With DFT (PBEsol), we obtain for BaAl2 in Fd-3m a unit cell volume (Z = 8) of 591.0 Å³.
Calculations on layered Li2MnO3 in C2/m with r2SCAN meta-GGA yield a unit cell volume of 196.3 Å³, a number of formula units Z of 4 and a volume per atom of 8.180 Å³.
With SOGGA, we obtain for Sc3GaN4 in C2/m a unit cell volume of 171.9 Å³ and a number of formula units Z of 2.
Calculations on AgCu2Co in P-6m2 with EAM (force field) yield a unit cell volume of 53.27 Å³, a number of formula units Z of 1 and a volume per atom of 13.32 Å³.
Calculations on MgCoGa in P4/nmm with r2SCAN meta-GGA yield a unit cell volume of 94.44 Å³ and a number of atoms in the cell of 6.
With DFT (PBEsol), we obtain for SnIn in C2/m a unit cell volume of 104.4 Å³ and a number of formula units Z of 2.
Calculations on CsH2N in Cm with HSE06 hybrid DFT yield a unit cell volume (Z = 2) of 157.9 Å³.
With HISS, we obtain for YTlSe2 in R-3m a unit cell volume (hexagonal axes) of 348.6 Å³ and a number of atoms in the cell of 12.
With GAM, we obtain for CaCu2In in P4/mmm a unit cell volume (4 atoms) of 82.06 Å³.
With r²SCAN+U, we obtain for TlPd2MoF6 in Fm-3m a unit cell volume of 627.2 Å³ and a number of atoms in the cell of 40.
Calculations on Hf4Fe3Rh in P4/mmm with DFT (PBEsol) yield a unit cell volume of 123.3 Å³ and a number of formula units Z of 1.
With r²SCAN+U+rVV10, we obtain for Co2ClF3 in P-1 a unit cell volume (Z = 4) of 332.9 Å³ and a volume per atom of 13.87 Å³.
Calculations on FrFeTe2 in Immm with r²SCAN+rVV10 yield a unit cell volume of 614.7 Å³ and a number of formula units Z of 4.
Calculations on hexagonal Ni2In in P63/mmc with DFT (PBEsol) yield a unit cell volume of 80.80 Å³ and a number of formula units Z of 2.
Calculations on Ca7Ni12MoO32 in P1 with r²SCAN+U yield a unit cell volume of 575.6 Å³ and a number of formula units Z of 1.
Calculations on LaBiOS2 in P4/nmm with r²SCAN+rVV10 yield a unit cell volume (Z = 2) of 227.1 Å³.
Calculations on CaZrSb2 in R-3m with DFT (PBE) yield a unit cell volume (hexagonal axes) of 339.4 Å³, a number of formula units Z of 3 and a volume per atom of 28.28 Å³.
Calculations on Sn4S2TeSe in Pm with SCAN+rVV10 yield a unit cell volume of 219.6 Å³ and a number of formula units Z of 1.
Calculations on ZrTiO4 (zirconium titanate) in P2/c with r2SCAN meta-GGA yield a unit cell volume of 154.3 Å³ and a number of atoms in the cell of 12.
With MACE-MPA-0 (machine-learned potential), we obtain for Pb4Al6O12Te in I-43m a unit cell volume of 866.5 Å³ and a number of formula units Z of 2.
With AM05, we obtain for RuGa2 in Fddd a unit cell volume (Z = 8) of 331.2 Å³ and a volume per atom of 13.80 Å³.
With r2SCAN meta-GGA, we obtain for Ga5PAs3Sb in R3m a unit cell volume (hexagonal axes) of 702.1 Å³ and a number of atoms in the cell of 30.
With r²SCAN+U, we obtain for CuTi2O5 in Cc a unit cell volume (Z = 4) of 327.7 Å³ and a volume per atom of 10.24 Å³.
With r2SCAN meta-GGA, we obtain for La3SbN in Cmcm a unit cell volume (20 atoms) of 544.6 Å³.
Calculations on RuIrSb4C6O6F26 in P1 with r²SCAN+rVV10 yield a unit cell volume of 660.0 Å³, a number of atoms in the cell of 44 and a volume per atom of 15.00 Å³.
Calculations on AgReCl6 in R-3 with r2SCAN meta-GGA yield a unit cell volume (hexagonal axes, 24 atoms) of 565.2 Å³.
Calculations on ScInS3 in Fddd with r²SCANh yield a unit cell volume of 1786 Å³ and a number of formula units Z of 16.
With rev-vdW-DF2, we obtain for CrNi3Zn2 in P4/mmm a unit cell volume (6 atoms) of 68.97 Å³.
With rigid-ion Morse (force field), we obtain for BaZrTi2O7 in C2 a unit cell volume (22 atoms) of 334.7 Å³.
With PET-OMAD-S (machine-learned potential), we obtain for Ga3PAs2 in Pmm2 a unit cell volume (12 atoms) of 261.6 Å³ and a volume per atom of 21.80 Å³.
Calculations on Y8CuSe4S3 in R-3m with r2SCAN meta-GGA yield a unit cell volume (hexagonal axes) of 1099 Å³, a number of formula units Z of 3 and a volume per atom of 22.90 Å³.
With r2SCAN meta-GGA, we obtain for Ca3Ni7Ga2 in R-3m a unit cell volume (hexagonal axes, 36 atoms) of 538.9 Å³.